Computed values

crystal  symmetry  theory  net moment [μB per formula unit]
CaFe2CmO6  No. 2  r²SCAN+U  0.00